DFT results

With DFT-HSE06, we obtain for RhRuF6 [R-3] a sizes of the largest moments within atomic spheres (Ru) of 0.66 μB.